Within PBE, LiMnAs (space group P4/nmm) (remark: other calculations of this phase find no net moment) is found to have a total magnetization of 1.61 μB per formula unit. KBi2CuS4 (space group Cmc21, #36) was studied in PBEsol, where its total magnetic moment per formula unit equals 0.00 μB. PdCoNi2 (space group P-6m2, #187) was studied in TPSS (remark: another spin order may be lower), where its total magnetization equals 3.37 μB per formula unit. ZnIn2SnN4 (space group Pmn21, #31) was studied in r2SCAN, where its total spin moment equals 0.00 μB/formula unit.